With PBE, we obtain for trigonal AsIn3Sb2 (space group P3m1) a unit cell volume of 205.1 Å³, a number of formula units Z of 1 and a volume per atom of 34.19 Å³.